Computed values

[r2SCAN] rhombohedral Sc8Ge3SeS4 (space group R-3m): unit cell volume (hexagonal axes, Z = 3) = 929.3 Å³
[r2SCANh] orthorhombic lithium bismuthate (space group Pccn): volume of the unit cell (Z = 8) = 462.8 Å³, volume per atom = 11.57 Å³
[r2SCAN] orthorhombic Ga3Sr4Ge (space group Pmm2): cell volume (Z = 1) = 244.6 Å³
[PET-OMat-S (machine-learned potential)] trigonal Ta5NbC6 (space group P-3m1): cell volume V (Z = 1) = 135.1 Å³
[PBE+D3(BJ)] monoclinic InCuBr2I2 (space group P2/m): unit cell volume = 178.8 Å³, number of atoms in the cell = 6, volume per atom = 29.79 Å³
[PET-OMat-S+D3(BJ) (machine-learned potential)] trigonal AlScYN3 (space group P3m1): volume of the unit cell = 67.43 Å³, number of atoms in the cell = 6
[PBEsol] tetragonal GaZn2CaSi (space group I-4m2): unit cell volume (Z = 2) = 178.8 Å³, volume per atom = 17.88 Å³
[PBEsol] Nb2MnCo3 (space group P63/mmc): volume of the conventional unit cell = 148.1 Å³, number of formula units Z = 2
[r2SCAN] tetragonal Ga2Mn (space group P4/mmm): conventional cell volume (Z = 1) = 48.24 Å³, volume per atom = 16.08 Å³
[r2SCAN] orthorhombic indium(II) sulfide (space group Pnnm): unit cell volume (8 atoms) = 198.7 Å³
[r2SCAN+D3(BJ)] orthorhombic CuSiS3 (space group Pmma): unit-cell volume = 201.8 Å³, number of atoms in the cell = 10, volume per atom = 20.18 Å³
[PBEsol] trigonal CuYMgP2 (space group P3m1): volume of the conventional unit cell (Z = 1) = 91.88 Å³, volume per atom = 18.38 Å³
[r2SCAN] orthorhombic LiRb2PO4 (space group Cmc2_1): cell volume V (Z = 4) = 499.2 Å³, volume per atom = 15.60 Å³
[LDA] monoclinic Cu2AgNi (space group P2): cell volume V (8 atoms) = 97.44 Å³
[PBEsol] tetragonal NpAsS (space group P4/nmm): unit cell volume (6 atoms) = 115.0 Å³
[r2SCAN] Co2GeAs (space group P-6m2): cell volume V (Z = 1) = 54.72 Å³
[r2SCAN+U] Hf2Ce2O7 pyrochlore: volume of the conventional unit cell = 1231 Å³, number of formula units Z = 8, volume per atom = 13.99 Å³
[PBE] monoclinic Sn2C3Si7 (space group Cm): cell volume (24 atoms) = 383.8 Å³
[PET-MAD-S 1.6 (machine-learned potential)] monoclinic In4AlGa5As8Bi2 (space group C2): conventional cell volume = 1072 Å³, number of formula units Z = 2, volume per atom = 26.81 Å³
[PBEsol] wolframite-type InVO4 (space group P2/c): cell volume V (12 atoms) = 131.7 Å³
[r2SCAN] monoclinic Ba4GeTeI2 (space group P2/m): cell volume V (8 atoms) = 359.0 Å³, volume per atom = 44.88 Å³
[SevenNet-0 (machine-learned potential)] Ba2MgS2Cl2 (space group I4/mmm): conventional cell volume (Z = 2) = 406.5 Å³
[r2SCAN+D4] orthorhombic In3GaAs3Bi (space group Amm2): unit-cell volume = 465.2 Å³, number of atoms in the cell = 16, volume per atom = 29.07 Å³
[PBEsol] Bi6Cu3S10I (space group Pnma): volume of the unit cell (Z = 4) = 1850 Å³
[PET-OMat-S (machine-learned potential)] hexagonal Co2Nb (space group P6_3/mmc): unit cell volume (Z = 4) = 152.0 Å³
[PET-MAD-S 1.6 (machine-learned potential)] 1H-AlCaSi: volume of the conventional unit cell (3 atoms) = 66.87 Å³
[HSE12s] tetragonal Cr2Ta (space group I4_1/amd): conventional cell volume = 160.3 Å³, number of atoms in the cell = 12, volume per atom = 13.36 Å³
[PBE] trigonal BiSn2Cu7Ag2 (space group P3m1): volume of the unit cell = 196.5 Å³, number of formula units Z = 1
[rev-vdW-DF2] orthorhombic AgSeSTaO7 (space group Ama2): volume of the unit cell = 612.2 Å³, number of atoms in the cell = 44
[SOGGA] triclinic VMnLi4As3O12 (space group P1): volume of the unit cell (Z = 2) = 507.0 Å³
[LDA] cubic AlHf7N2 (space group Fm-3m): unit cell volume (Z = 4) = 671.8 Å³, volume per atom = 16.80 Å³
[PET-OMAD-S (machine-learned potential)] rhombohedral SnSi7C8 (space group R3m): cell volume V (hexagonal axes) = 528.0 Å³, number of formula units Z = 3